Computed values

At the LDA level, WRb2Cs2SeO6 in P3, no. 143 shows a unit cell volume (12 atoms) of 270.3 Å³.
According to r²SCAN, CaPdGa3 in Cmcm has a unit cell volume (Z = 4) of 379.8 Å³.
According to MS2, B2 AuZn in Pm-3m has a volume of the unit cell (Z = 1) of 30.53 Å³.
According to MACE-MPA-0 (machine-learned potential), MnTa3S6 in P63/mcm, no. 193 has a unit cell volume (Z = 2) of 357.9 Å³ and a volume per atom of 17.89 Å³.
At the HSE06 level, Al8Ag8Ca3Sr in I4mm, no. 107 shows a unit cell volume of 852.8 Å³ and a number of formula units Z of 2.
According to LDA, ordered Zn0.5Cd0.5Te in P-4m2, no. 115 has a unit-cell volume (4 atoms) of 120.1 Å³.
At the r2SCAN+U level, MoCuF6 in P-1, no. 2 shows a unit cell volume of 103.0 Å³ and a number of formula units Z of 1.
At the r²SCAN level, Cu3Mg in I4/mmm, no. 139 shows a volume of the conventional unit cell (8 atoms) of 103.4 Å³.
At the PET-OMAD-S (machine-learned potential) level, Be3CdSSe3 in R3m, no. 160 shows a cell volume (hexagonal axes) of 449.7 Å³, a number of atoms in the cell of 24 and a volume per atom of 18.74 Å³.
At the optB88-vdW level, KB2SbO6 in R-3, no. 148 shows a unit cell volume (hexagonal axes) of 383.5 Å³, a number of atoms in the cell of 30 and a volume per atom of 12.78 Å³.
According to r2SCAN+D3(BJ), HgPbS2 in P3m1, no. 156 (remark: doubtful) has a volume of the conventional unit cell (8 atoms) of 232.8 Å³ and a volume per atom of 29.10 Å³.
At the PBEsol level, C11b MoSi2 shows a unit cell volume of 79.62 Å³, a number of formula units Z of 2 and a volume per atom of 13.27 Å³.